DFT results

Formula	Symmetry	System	Theory	Remark	Result
MgPtO₃	Cmcm, #63	-	LDA	-	lowest q = 0 optical phonon frequency ν_opt (minus sign if imaginary) 89.19 cm-1
SnS₂	R3̄m, #166	+4.5% uniaxial strain parallel to [11̄00]	HSE06+D3(BJ)	-	lowest q = 0 optical phonon frequency ν_opt (minus sign if imaginary) 27.72 cm-1
KScTe2	P63/mmc	-	r2SCAN	-	lowest q = 0 optical phonon frequency ν_opt (minus sign if imaginary) 31.58 cm-1; one-third of the trace of the high-frequency dielectric tensor 7.033; isotropically averaged refractive index n(λ → ∞) 2.652
Sn₂GeSiO₈	Imm2, #44	-	PET-MAD-S 1.6 (machine-learned potential)	-	lowest q = 0 optical phonon frequency ν_opt (minus sign if imaginary) 106.1 cm-1
WSi₃C₄	R3m, #160	-	SevenNet-l3i5 (machine-learned potential)	-	lowest q = 0 optical phonon frequency ν_opt (minus sign if imaginary) 83.08 cm-1
LaIrAl₃	I4mm, #107	-	r2SCAN	-	lowest q = 0 optical phonon frequency ν_opt (minus sign if imaginary) 72.55 cm-1
K₃NaN₄Br₂	Cm, #8	-	PBEsol	-	lowest q = 0 optical phonon frequency ν_opt (minus sign if imaginary) 46.40 cm-1
AuAgIn₂O₄	P6̄m2, #187	at 4 gigapascals	HISS	-	lowest q = 0 optical phonon frequency ν_opt (minus sign if imaginary) 30.09 cm-1
BaPtZn₃	Cmc2₁, #36	-	PBEsol	-	lowest q = 0 optical phonon frequency ν_opt (minus sign if imaginary) 34.84 cm-1
Ca₂RhAgGa	Imm2, #44	-	HISS	-	lowest q = 0 optical phonon frequency ν_opt (minus sign if imaginary) 91.55 cm-1
In2GaAlAs3P	Cm	+2% biaxial strain in the (001) plane	HSE06	-	lowest q = 0 optical phonon frequency ν_opt (minus sign if imaginary) 57.94 cm-1
Ruddlesden-Popper Sr₃Fe₂O₆	-	-	PBEsol	not the ground state	lowest q = 0 optical phonon frequency ν_opt (minus sign if imaginary) 88.05 cm-1
Sc₅BN₆	P2/m, #10	-	PBEsol	-	lowest q = 0 optical phonon frequency ν_opt (minus sign if imaginary) -615.7 cm-1
ZrVNbN₃	P3m1, #156	keeping the ZrTiNbN₃ lattice	PBEsol	-	lowest q = 0 optical phonon frequency ν_opt (minus sign if imaginary) 117.1 cm-1
BaSr2Tl3Sn3H3	R3	-	MACE-MPA-0 (machine-learned potential)	-	lowest q = 0 optical phonon frequency ν_opt (minus sign if imaginary) 36.01 cm-1
InGa₄P₅	R3m, #160	+1% uniaxial strain parallel to [0001]	PBEsol	-	lowest q = 0 optical phonon frequency ν_opt (minus sign if imaginary) 47.45 cm-1
SiGe5	P-4m2	-	PBEsol	-	lowest q = 0 optical phonon frequency ν_opt (minus sign if imaginary) 56.21 cm-1; mean κ_lat (T = 300 K) 33.34 W m-1 K-1; phonon thermal conductivity perpendicular to the c-axis at room temperature 38.53 W m-1 K-1; lattice thermal conductivity parallel to c (300 K) 22.97 W m-1 K-1; mean phonon thermal conductivity κph at room temperature, excluding phonon-isotope scattering 36.90 W m-1 K-1
MgCdZn₂S₄	P4̄2m, #111	(001) biaxial strain, ε = +1%	PBEsol	-	lowest q = 0 optical phonon frequency ν_opt (minus sign if imaginary) 68.66 cm-1
BaBi₂O₄	C2/m, #12	at 6 gigapascals	rVV10	-	lowest q = 0 optical phonon frequency ν_opt (minus sign if imaginary) 43.96 cm-1
CsO3	P21	on the lattice of RbO3	MACE-MPA-0 (machine-learned potential)	doubtful: it relaxed to a cell whose proportions differ from the given one's by over 8%	lowest q = 0 optical phonon frequency ν_opt (minus sign if imaginary) 37.65 cm-1
Ba₂RuRhPb₂	P4̄m2, #115	-	PET-MAD-S 1.6 (machine-learned potential)	-	lowest q = 0 optical phonon frequency ν_opt (minus sign if imaginary) 50.97 cm-1
In₅NP₃As	R3m, #160	-	r2SCAN	-	lowest q = 0 optical phonon frequency ν_opt (minus sign if imaginary) 34.68 cm-1
MgSnO₂	I4mm, #107	(100) biaxial strain, ε = -0.5%	r²SCAN+D3(BJ)	-	lowest q = 0 optical phonon frequency ν_opt (minus sign if imaginary) 220.3 cm-1
Ti4N5	I4/m	-	GFN1-xTB (tight binding)	-	lowest q = 0 optical phonon frequency ν_opt (minus sign if imaginary) 94.40 cm-1
Zr₃TiSe₂Te₆	P2/m, #10	(001) biaxial strain, ε = +2%	r²SCAN+D3(BJ)	-	lowest q = 0 optical phonon frequency ν_opt (minus sign if imaginary) 37.24 cm-1
Mg2CoZn2Hg	C2/m	-	PET-OMat-S (machine-learned potential)	-	lowest q = 0 optical phonon frequency ν_opt (minus sign if imaginary) 36.44 cm-1
PbMgZn₂Se₂Te₂	Cm, #8	keeping the PbZn₂CdSe₂Te₂ lattice	HSE06	doubtful: this method may have relaxed the cell to another structure than the given one	lowest q = 0 optical phonon frequency ν_opt (minus sign if imaginary) 30.67 cm-1
Mg₅OSe₄	Immm, #71	-	MACE-MPA-0 (machine-learned potential)	-	lowest q = 0 optical phonon frequency ν_opt (minus sign if imaginary) -227.2 cm-1
In₄GaP₃Sb₂	R3m, #160	+1.6% biaxial strain in (112̄0), no Poisson relaxation	r2SCAN	-	lowest q = 0 optical phonon frequency ν_opt (minus sign if imaginary) 30.03 cm-1
Ti₄N₂PAs	P6̄m2, #187	-	MACE-MPA-0 (machine-learned potential)	-	lowest q = 0 optical phonon frequency ν_opt (minus sign if imaginary) 137.4 cm-1
LiTiRuAs	F-43m	-	optPBE-vdW	-	lowest q = 0 optical phonon frequency ν_opt (minus sign if imaginary) 191.1 cm-1
BaSbAsO6	P312	at 16 GPa	SevenNet-l3i5+D3(BJ) (machine-learned potential)	-	lowest q = 0 optical phonon frequency ν_opt (minus sign if imaginary) 89.87 cm-1